Calculated properties

1. Sc-Rh-Ag compound Sc5RhAg4 (space group P4/mmm): r2SCAN Sc 3d PDOS per atom integrated over occupied states 1.8, band center ε_3d − E_F of occupied Sc states -1.93 eV, Rh 4d PDOS per atom integrated over occupied states 8.5, band center ε_4d − E_F of occupied Rh states -2.83 eV, Ag 4d PDOS per atom integrated over occupied states 9.7, band center ε_4d − E_F of occupied Ag states -5.39 eV
2. NbO2 (niobium dioxide) (space group I41/amd): r2SCAN Nb 4d PDOS per atom integrated over occupied states 2.9, band center ε_4d − E_F of occupied Nb states -5.08 eV, O 2p PDOS per atom integrated over occupied states 4.8, band center ε_2p − E_F of occupied O states -5.52 eV
3. strontium manganese nitride SrMn7N10 (space group Pc): r2SCAN Mn 3d PDOS per atom integrated over occupied states 5.1, band center ε_3d − E_F of occupied Mn states -3.89 eV, N 2p PDOS per atom integrated over occupied states 4.2, band center ε_2p − E_F of occupied N states -4.56 eV
4. alpha-lithium uranyl phosphate: r2SCAN O 2p PDOS per atom integrated over occupied states 4.7, centre of gravity of the occupied O 2p states with respect to the top of the valence band -2.51 eV
5. Ga3O3(AsO4) (space group R3m): r2SCAN As 4p PDOS per atom integrated over occupied states 1.2, centre of gravity of the occupied As 4p states with respect to the top of the valence band -4.92 eV, O 2p PDOS per atom integrated over occupied states 4.9, centre of gravity of the occupied O 2p states with respect to the top of the valence band -2.29 eV
6. Ba2La2Cu2Fe2O11 (space group P4mm): r²SCAN+U Cu 3d PDOS per atom integrated over occupied states 9.1, band center ε_3d − E_F of occupied Cu states -3.97 eV, Fe 3d PDOS per atom integrated over occupied states 5.7, band center ε_3d − E_F of occupied Fe states -5.69 eV, O 2p PDOS per atom integrated over occupied states 5.1, band center ε_2p − E_F of occupied O states -2.72 eV
7. magnesium rhodium aluminum germanide Mg2Rh4AlGe (space group P4/mmm): r2SCAN Ge 4p PDOS per atom integrated over occupied states 2.9, band center ε_4p − E_F of occupied Ge states -4.49 eV
8. NaAu(SO4)2 (space group P21/c): r2SCAN Au 5d PDOS per atom integrated over occupied states 8.9, centre of gravity of the occupied Au 5d states with respect to the top of the valence band -3.25 eV, S 3p PDOS per atom integrated over occupied states 1.3, centre of gravity of the occupied S 3p states with respect to the top of the valence band -6.11 eV, O 2p PDOS per atom integrated over occupied states 4.8, centre of gravity of the occupied O 2p states with respect to the top of the valence band -3.07 eV
9. Mg-Ni-Pt compound Mg4NiPt5 (space group P4/mmm): r2SCAN Ni 3d PDOS per atom integrated over occupied states 8.7, band center ε_3d − E_F of occupied Ni states -2.12 eV, Pt 5d PDOS per atom integrated over occupied states 9.3, band center ε_5d − E_F of occupied Pt states -3.31 eV
10. La-Eu-Rh compound LaEu2Rh (space group Cmcm): r2SCAN La 5d PDOS per atom integrated over occupied states 2.1, band center ε_5d − E_F of occupied La states -1.77 eV, La 4f PDOS per atom integrated over occupied states 0.2, band center ε_4f − E_F of occupied La states -2.06 eV, Eu 5d PDOS per atom integrated over occupied states 1.4, band center ε_5d − E_F of occupied Eu states -1.43 eV
11. lanthanum nickel arsenide LaNiAs2 (space group Cmcm): r2SCAN La 5d PDOS per atom integrated over occupied states 2.1, La 4f PDOS per atom integrated over occupied states 0.2, band center ε_4f − E_F of occupied La states -1.86 eV, Ni 3d PDOS per atom integrated over occupied states 8.8, band center ε_3d − E_F of occupied Ni states -2.23 eV, As 4s PDOS per atom integrated over occupied states 1.6
12. NH4In(HPO3)2 (space group P63mc): r²SCAN+rVV10 N 2p PDOS per atom integrated over occupied states 4.2, centre of gravity of the occupied N 2p states with respect to the top of the valence band -7.43 eV, H 1s PDOS per atom integrated over occupied states 0.7, centre of gravity of the occupied H 1s states with respect to the top of the valence band -5.74 eV, In 5s PDOS per atom integrated over occupied states 0.5, centre of gravity of the occupied In 5s states with respect to the top of the valence band -6.67 eV
13. chromium nickel antimonide CrNiSb2 (space group P-3m1): r2SCAN Cr 3d PDOS per atom integrated over occupied states 5.0, band center ε_3d − E_F of occupied Cr states -2.07 eV, Ni 3d PDOS per atom integrated over occupied states 8.9, band center ε_3d − E_F of occupied Ni states -2.47 eV, Sb 5s PDOS per atom integrated over occupied states 1.7, band center ε_5s − E_F of occupied Sb states -9.93 eV
14. V-Cr-Pt compound VCr2Pt9 (space group P4/mmm): r2SCAN V 3d PDOS per atom integrated over occupied states 3.7, band center ε_3d − E_F of occupied V states -2.30 eV, Cr 3d PDOS per atom integrated over occupied states 4.9, band center ε_3d − E_F of occupied Cr states -2.09 eV, Pt 5d PDOS per atom integrated over occupied states 8.9, band center ε_5d − E_F of occupied Pt states -3.76 eV
15. rubidium cerium scandium sulfide Rb2CeSc2S6 (space group C2/m): r²SCAN+rVV10 S 3p PDOS per atom integrated over occupied states 4.8, centre of gravity of the occupied S 3p states with respect to the top of the valence band -1.45 eV
16. C8H12N2S2Zn2 (space group Cmc21): r²SCAN+rVV10 N 2p PDOS per atom integrated over occupied states 4.0, centre of gravity of the occupied N 2p states with respect to the top of the valence band -5.79 eV, H 1s PDOS per atom integrated over occupied states 0.6, centre of gravity of the occupied H 1s states with respect to the top of the valence band -6.20 eV, Zn 3d PDOS per atom integrated over occupied states 10, centre of gravity of the occupied Zn 3d states with respect to the top of the valence band -5.42 eV
17. silver iron tin selenide Ag2FeSn3Se8 (space group R-3m): r2SCAN Sn 5p PDOS per atom integrated over occupied states 2.0, Se 4p PDOS per atom integrated over occupied states 4.6, band center ε_4p − E_F of occupied Se states -3.02 eV
18. TbB6 (space group Pm-3m): r2SCAN Tb 5d PDOS per atom integrated over occupied states 1.7, band center ε_5d − E_F of occupied Tb states -4.75 eV, B 2p PDOS per atom integrated over occupied states 2.5, band center ε_2p − E_F of occupied B states -6.28 eV
19. Ba-Au-Zn compound BaAu2Zn (space group R-3m): r2SCAN Ba 5p PDOS per atom integrated over occupied states 6.0, band center ε_5p − E_F of occupied Ba states -14.12 eV, Au 5d PDOS per atom integrated over occupied states 9.8, band center ε_5d − E_F of occupied Au states -4.81 eV, Zn 3d PDOS per atom integrated over occupied states 10, band center ε_3d − E_F of occupied Zn states -7.72 eV
20. nickel rhodium telluride Ni8RhTe8 (space group Fm-3m): r2SCAN Ni 3d PDOS per atom integrated over occupied states 8.9, band center ε_3d − E_F of occupied Ni states -2.20 eV, Rh 4d PDOS per atom integrated over occupied states 8.3, band center ε_4d − E_F of occupied Rh states -3.26 eV, Te 5s PDOS per atom integrated over occupied states 1.8, band center ε_5s − E_F of occupied Te states -12.48 eV
21. rubidium bismuth protactinium oxide Rb2BiPaO6 (space group Fm-3m): r2SCAN Rb 4p PDOS per atom integrated over occupied states 5.9, centre of gravity of the occupied Rb 4p states with respect to the top of the valence band -8.39 eV, Bi 6s PDOS per atom integrated over occupied states 1.1, centre of gravity of the occupied Bi 6s states with respect to the top of the valence band -8.34 eV, Bi 6p PDOS per atom integrated over occupied states 1.1, centre of gravity of the occupied Bi 6p states with respect to the top of the valence band -3.62 eV
22. Ca-Ag-Sn compound Ca2Ag2Sn (space group P4/mbm): r2SCAN Ag 4d PDOS per atom integrated over occupied states 9.9, band center ε_4d − E_F of occupied Ag states -5.24 eV, Sn 5s PDOS per atom integrated over occupied states 1.8, band center ε_5s − E_F of occupied Sn states -7.17 eV, Sn 5p PDOS per atom integrated over occupied states 3.7, band center ε_5p − E_F of occupied Sn states -2.03 eV
23. Cs4(HSeO4)2(H3AsO4)(SeO4) (space group P21): r2SCAN As 4p PDOS per atom integrated over occupied states 1.3, centre of gravity of the occupied As 4p states with respect to the top of the valence band -5.21 eV, Se 4p PDOS per atom integrated over occupied states 1.5, centre of gravity of the occupied Se 4p states with respect to the top of the valence band -4.91 eV, O 2p PDOS per atom integrated over occupied states 4.9, centre of gravity of the occupied O 2p states with respect to the top of the valence band -2.20 eV
24. Sc9In2Al (space group P4/mmm): r2SCAN Sc 3d PDOS per atom integrated over occupied states 1.8, band center ε_3d − E_F of occupied Sc states -1.07 eV, In 5s PDOS per atom integrated over occupied states 1.2, band center ε_5s − E_F of occupied In states -5.91 eV, In 5p PDOS per atom integrated over occupied states 2.9, band center ε_5p − E_F of occupied In states -1.93 eV
25. LiCuNiF6 (space group P42nm): r²SCAN+U Cu 3d PDOS per atom integrated over occupied states 8.7, centre of gravity of the occupied Cu 3d states with respect to the top of the valence band -5.12 eV, Ni 3d PDOS per atom integrated over occupied states 8.1, centre of gravity of the occupied Ni 3d states with respect to the top of the valence band -1.42 eV, F 2p PDOS per atom integrated over occupied states 5.7, centre of gravity of the occupied F 2p states with respect to the top of the valence band -2.69 eV
26. calcium tantalum fluoride CaTa2F11 (space group Ibam): r2SCAN Ta 5d PDOS per atom integrated over occupied states 2.2, band center ε_5d − E_F of occupied Ta states -8.15 eV, F 2p PDOS per atom integrated over occupied states 5.6, band center ε_2p − E_F of occupied F states -7.67 eV
27. Mg-Ag-Ga-Sn compound MgAg7Ga2Sn2 (space group Cmmm): r2SCAN Ag 4d PDOS per atom integrated over occupied states 9.8, band center ε_4d − E_F of occupied Ag states -5.01 eV, Ga 4s PDOS per atom integrated over occupied states 1.4, band center ε_4s − E_F of occupied Ga states -5.96 eV, Ga 4p PDOS per atom integrated over occupied states 2.3, band center ε_4p − E_F of occupied Ga states -3.54 eV
28. strontium lanthanum silver telluride SrLaAgTe3 (space group C2/m): r²SCAN+rVV10 Ag 4d PDOS per atom integrated over occupied states 9.9, centre of gravity of the occupied Ag 4d states with respect to the top of the valence band -3.82 eV, La 5d PDOS per atom integrated over occupied states 1.9, La 4f PDOS per atom integrated over occupied states 0.2, centre of gravity of the occupied La 4f states with respect to the top of the valence band -1.30 eV, Te 5s PDOS per atom integrated over occupied states 1.8
29. CaZnOS (calcium zinc oxysulfide) (space group Pca21): r2SCAN Zn 3d PDOS per atom integrated over occupied states 9.9, centre of gravity of the occupied Zn 3d states with respect to the top of the valence band -4.97 eV, O 2p PDOS per atom integrated over occupied states 5.4, centre of gravity of the occupied O 2p states with respect to the top of the valence band -2.69 eV, S 3p PDOS per atom integrated over occupied states 5.4, centre of gravity of the occupied S 3p states with respect to the top of the valence band -1.54 eV
30. C8H11N3O4Zn (space group P-1): r²SCAN+rVV10 Zn 3d PDOS per atom integrated over occupied states 10, centre of gravity of the occupied Zn 3d states with respect to the top of the valence band -4.50 eV, C 2p PDOS per atom integrated over occupied states 2.5, centre of gravity of the occupied C 2p states with respect to the top of the valence band -5.18 eV, O 2p PDOS per atom integrated over occupied states 4.8, centre of gravity of the occupied O 2p states with respect to the top of the valence band -3.46 eV
31. Y-Fe-In compound YFe4In (space group F-43m): r2SCAN Y 4d PDOS per atom integrated over occupied states 2.5, band center ε_4d − E_F of occupied Y states -2.33 eV, Fe 3d PDOS per atom integrated over occupied states 6.7, band center ε_3d − E_F of occupied Fe states -2.48 eV, In 5s PDOS per atom integrated over occupied states 1.2, band center ε_5s − E_F of occupied In states -6.31 eV
32. Sc-Cu-Ga compound Sc5Cu2Ga5 (space group C2/m): r2SCAN Sc 3d PDOS per atom integrated over occupied states 1.8, band center ε_3d − E_F of occupied Sc states -1.63 eV, Cu 3d PDOS per atom integrated over occupied states 9.7, band center ε_3d − E_F of occupied Cu states -3.47 eV, Ga 4s PDOS per atom integrated over occupied states 1.2, band center ε_4s − E_F of occupied Ga states -6.59 eV